At the r2SCAN level, O5 Rb2 Ti2 (P4/nmm, tetragonal) shows a conventional cell volume of 296.1 Å³, a number of formula units Z of 2 and a volume per atom of 16.45 Å³.
According to HSE06, Cl9 Cu2 Rb3 (C2/c, monoclinic) has a conventional cell volume (56 atoms) of 1602 Å³.
At the PBEsol level, fluorite-type PtSn2 (Fm-3m) shows a conventional cell volume of 269.9 Å³, a number of atoms in the cell of 12 and a volume per atom of 22.49 Å³.
According to PBEsol, Cs2FeSe2 (Ibam) has a conventional cell volume of 675.9 Å³ and a number of formula units Z of 4.
According to EAM (force field), L12 Ni3Pt (Pm-3m, cubic) has a conventional cell volume (Z = 1) of 45.80 Å³ and a volume per atom of 11.45 Å³.
According to r2SCAN, Li1 Rh1 (Pm-3m, cubic) has a conventional cell volume (2 atoms) of 24.08 Å³.
According to r2SCAN, H9 Ir2 Rb3 (P63/mmc, hexagonal) has a conventional cell volume (28 atoms) of 458.9 Å³.
According to PBE+D3(BJ), Ga1 In1 S1 Se1 (P-3m1, trigonal) has a conventional cell volume of 201.9 Å³ and a number of formula units Z of 2.
At the r2SCAN+rVV10 level, As6 Li18 O25 (P1, triclinic) shows a conventional cell volume of 502.2 Å³ and a number of atoms in the cell of 49.
At the r2SCAN level, N36 Ta1 W17 Zn18 (P-6m2, hexagonal) shows a conventional cell volume (Z = 1) of 709.9 Å³.
At the r2SCAN+rVV10 level, B1 P5 Si3 (P-3m1, trigonal) shows a conventional cell volume (72 atoms) of 1310 Å³ and a volume per atom of 18.20 Å³.
According to optB86b-vdW, InI (Cmcm) has a conventional cell volume of 291.9 Å³ and a number of formula units Z of 4.